First-principles data

Task: estimate the r2SCAN+rVV10 result for a Bi₂Ir₂O₇(110) [Fd3̄m]/CdSe(110) [F4̄3m] stack.
Answer: minimum atom–atom distance between film and substrate 2.21 angstrom and interface dipole (ID) -0.518 eV

Q: What does r2SCAN+rVV10 give for a MoO₂(100) [P4₂/mnm]/Y₂Si₂O₇(110) [C2/m] stack?
A: The minimum atom–atom distance between film and substrate is 2.08 angstrom and the interface dipole (ID) is 2.25 eV.

Task: estimate the r2SCAN+rVV10 result for a Zr₅Te₆(101̄1) [P3̄m1]/GeTe(100) [Fm3̄m] stack.
Answer: minimum atom–atom distance between film and substrate 2.81 angstrom and interface dipole (ID) -0.0629 eV

Q: What does r2SCAN+rVV10 give for a TiSe₂(0001) [P3̄m1]/InGaAs₂(100) [P4̄m2] [zincblende (110)] stack?
A: The minimum atom–atom distance between film and substrate is 3.21 angstrom and the interface dipole (ID) is 0.425 eV.

Task: estimate the r2SCAN+rVV10 result for a Co₂B(101) [I4/mcm]/RuSi(110) [P2₁3] stack.
Answer: minimum atom–atom distance between film and substrate 2.15 angstrom and interface dipole (ID) -0.64 eV

Q: What does r2SCAN+rVV10 give for a Hf₂Te(001) [C2/m]/NbAs₂(001) [C2/m] stack?
A: The minimum atom–atom distance between film and substrate is 2.67 angstrom and the work function of Hf₂Te minus that of NbAs₂ is -0.53 eV.

Q: What does r2SCAN+rVV10 give for I4/mmm SrGa4(101) on R-3m GeSb2Te4(0001)?
A: The minimum atom–atom distance between film and substrate is 2.68 angstrom and the interface dipole (ID) is -2.16 eV.

Q: What does r2SCAN+rVV10 give for a Cr₂AlC(0001) [P6₃/mmc]/FePt(100) [P4/mmm] stack?
A: The minimum atom–atom distance between film and substrate is 2.38 angstrom.

Task: estimate the r2SCAN+rVV10 result for a Nb₃Al₂C(110) [P4₁32]/BN(110) [F4̄3m] stack.
Answer: minimum atom–atom distance between film and substrate 1.88 angstrom and interface dipole (ID) -0.99 eV

Task: estimate the r2SCAN+rVV10 result for a ScNi₂(100) [Fd3̄m]/SiO₂(001) [I4̄2d] stack.
Answer: minimum atom–atom distance between film and substrate 2.02 angstrom and interface dipole (ID) -2.41 eV

Task: estimate the r2SCAN+rVV10 result for a Mo₂GaC(0001) [P6₃/mmc]/ZnGeAs₂(110) [I4̄2d] stack.
Answer: minimum atom–atom distance between film and substrate 2.46 angstrom and interface dipole (ID) 0.203 eV

Q: What does r2SCAN+rVV10 give for Fd-3m ZnGa2O4(100) on P-421m BaTe3(001)?
A: The minimum atom–atom distance between film and substrate is 2.19 angstrom.

Q: What does r2SCAN+rVV10 give for a WN(101̄0) [P6̄m2]/SrF₂(111) [Fm3̄m] stack?
A: The minimum atom–atom distance between film and substrate is 2.11 angstrom and the interface dipole (ID) is 1.36 eV.

Q: What does r2SCAN+rVV10 give for a LaAlO₃(101̄1) [R3̄c]/GeO₂(101) [P4₂/mnm] stack?
A: The minimum atom–atom distance between film and substrate is 1.89 angstrom.

Task: estimate the r2SCAN+rVV10 result for a NbSe₂(0001) [P6₃/mmc]/CdS(112̄0) [P6₃mc] stack, lattice match 2.
Answer: minimum atom–atom distance between film and substrate 3.23 angstrom and interface dipole (ID) -0.00902 eV

Q: What does r2SCAN+rVV10 give for an Ar(111) [Fm3̄m]/SiC₂N₄(111) [Pn3̄m] stack?
A: The minimum atom–atom distance between film and substrate is 3.29 angstrom and the interface dipole (ID) is -0.178 eV.